First-principles data

formula  space group  method  result
KLi$_{2}$AcAs$_{2}$  P-3m1  r2SCAN+rVV10 shifted to the HSE06 gap  refractive index n (λ → ∞) 2.81; clamped-ion dielectric permittivity ε(∞) 7.91; index of refraction at 589 nm 3.96; long-wavelength Δn 0.028; birefringence Δn at 589 nm 0.275; photon energy at which the direct absorption coefficient reaches 1 μm⁻¹ 1.96 eV
CsK$_{2}$IrO$_{4}$  I4/mmm  r2SCAN shifted to the HSE06 gap  refractive index n (λ → ∞) 1.99; clamped-ion dielectric permittivity ε(∞) 3.96; index of refraction at 589 nm 2.12; long-wavelength Δn 0.440; birefringence Δn at 589 nm 0.559; photon energy at which the direct absorption coefficient reaches 1 μm⁻¹ 2.71 eV
ordered ZnTe$_{0.8}$S$_{0.2}$  Imm2  r2SCAN+rVV10 shifted to the HSE06 gap  refractive index n (λ → ∞) 2.67; clamped-ion dielectric permittivity ε(∞) 7.15; index of refraction at 589 nm 2.94; long-wavelength Δn 0.018; birefringence Δn at 589 nm 0.014; photon energy at which the direct absorption coefficient reaches 1 μm⁻¹ 2.26 eV
Bi3CmS6  P21/m  r2SCAN+rVV10 shifted to the HSE06 gap  refractive index n (λ → ∞) 3.14; clamped-ion dielectric permittivity ε(∞) 9.87; index of refraction at 589 nm 3.64; long-wavelength Δn 0.052; birefringence Δn at 589 nm 0.105; photon energy at which the direct absorption coefficient reaches 1 μm⁻¹ 2.15 eV
Ag3SbBr2Cl6  C2/m  r2SCAN+rVV10 shifted to the HSE06 gap  refractive index n (λ → ∞) 2.59; clamped-ion dielectric permittivity ε(∞) 6.71; index of refraction at 589 nm 1.39; long-wavelength Δn 0.668; birefringence Δn at 589 nm 1.162; photon energy at which the direct absorption coefficient reaches 1 μm⁻¹ 1.20 eV
SrCaPbCl$_{6}$  P4$_{2}$nm  r2SCAN shifted to the HSE06 gap + SOC  refractive index n (λ → ∞) 1.77; clamped-ion dielectric permittivity ε(∞) 3.13; index of refraction at 589 nm 1.81; long-wavelength Δn 0.044; birefringence Δn at 589 nm 0.046; Abbe coefficient 25
RbYMnSe$_{3}$  Cmcm  r2SCAN+rVV10 shifted to the HSE06 gap  refractive index n (λ → ∞) 2.27; clamped-ion dielectric permittivity ε(∞) 5.15; index of refraction at 589 nm 2.41; long-wavelength Δn 0.181; birefringence Δn at 589 nm 0.258; Abbe coefficient 11
RbK2UBr6  R3, No. 146  r2SCAN+U shifted to the HSE06 gap  refractive index n (λ → ∞) 1.66; clamped-ion dielectric permittivity ε(∞) 2.77; index of refraction at 589 nm 1.71; long-wavelength Δn 0.003; birefringence Δn at 589 nm 0.003; Abbe coefficient 19
Ca2BiIrO8  Cmmm  r2SCAN shifted to the HSE06 gap  refractive index n (λ → ∞) 2.71; clamped-ion dielectric permittivity ε(∞) 7.34; index of refraction at 589 nm 3.57; long-wavelength Δn 0.633; birefringence Δn at 589 nm 1.309; photon energy at which the direct absorption coefficient reaches 1 μm⁻¹ 1.55 eV
K$_{2}$InVCl$_{6}$  P-1  r2SCAN+U+rVV10 shifted to the HSE06 gap  refractive index n (λ → ∞) 2.00; clamped-ion dielectric permittivity ε(∞) 3.98; index of refraction at 589 nm 2.00; long-wavelength Δn 0.245; birefringence Δn at 589 nm 0.749; photon energy at which the direct absorption coefficient reaches 1 μm⁻¹ 1.73 eV
CsMnTiBr$_{6}$  C2  r2SCAN+U+rVV10 shifted to the HSE06 gap  refractive index n (λ → ∞) 1.80; clamped-ion dielectric permittivity ε(∞) 3.23; index of refraction at 589 nm 1.85; long-wavelength Δn 0.027; birefringence Δn at 589 nm 0.040; photon energy at which the direct absorption coefficient reaches 1 μm⁻¹ 2.87 eV
RbFeF3  Cmmm  r2SCAN+U shifted to the HSE06 gap  refractive index n (λ → ∞) 1.53; clamped-ion dielectric permittivity ε(∞) 2.35; index of refraction at 589 nm 1.55; long-wavelength Δn 0.013; birefringence Δn at 589 nm 0.013; Abbe coefficient 73
Y3InS6  Pnnm  r2SCAN shifted to the HSE06 gap  refractive index n (λ → ∞) 2.65; clamped-ion dielectric permittivity ε(∞) 7.03; index of refraction at 589 nm 2.87; long-wavelength Δn 0.079; birefringence Δn at 589 nm 0.129; photon energy at which the direct absorption coefficient reaches 1 μm⁻¹ 2.46 eV
Rb$_{4}$CoO$_{4}$  P-1  r2SCAN+U shifted to the HSE06 gap  refractive index n (λ → ∞) 1.78; clamped-ion dielectric permittivity ε(∞) 3.16; index of refraction at 589 nm 1.85; long-wavelength Δn 0.032; birefringence Δn at 589 nm 0.036; Abbe coefficient 13
Ac$_{2}$SbH$_{3}$  C2/m  r2SCAN shifted to the HSE06 gap  refractive index n (λ → ∞) 3.08; clamped-ion dielectric permittivity ε(∞) 9.46; index of refraction at 589 nm 3.76; long-wavelength Δn 0.112; birefringence Δn at 589 nm 0.227; photon energy at which the direct absorption coefficient reaches 1 μm⁻¹ 1.56 eV
K$_{4}$LiPu$_{3}$O$_{12}$  Im-3m  r2SCAN shifted to the HSE06 gap  refractive index n (λ → ∞) 2.13; clamped-ion dielectric permittivity ε(∞) 4.55; index of refraction at 589 nm 2.30; photon energy at which the direct absorption coefficient reaches 1 μm⁻¹ 2.59 eV; calculated absorption onset relative to the band gap 0.32 eV; photon energy at which the direct absorption coefficient reaches 10 μm⁻¹ 2.86 eV